First-principles data

[DFT (r2SCAN)] cubic Sn2Ca6O [Fm-3m]: total magnetic moment per formula unit = 0.00 μB
[r2SCAN+rVV10] trigonal CsBiS2O8 [P321]: M_tot = 0.00 μB per formula unit
[r2SCAN+U] monoclinic Co3Li2F8 [C2/m]: magnetic moment = 9.00 μB/formula unit
[PBE+U] monoclinic Nb2Cr2Co2O9 [Cc] (remark: another spin order may be lower): net moment per formula unit = 14.00 μB